First-principles data

Calculations on triclinic Al6Ca10Si13N30 [P1, no. 1] with derived from r²SCAN and from diffusion Monte Carlo on cohesion (with LDA's fixed nodes) yield a DMC cohesive energy density of 0.479 eV/Å³.